First-principles data

We ran r²SCAN on MgZrS3 [P21/m] and found that its formation energy relative to the convex hull is 46 meV/atom, its cohesive energy of the solid is 4.95 eV/atom and its D_calc is 3.27 g/cm³. We ran r²SCAN on KTlTcF6 [P-31c] and found that its magnetization M is 0.00 μB/atom.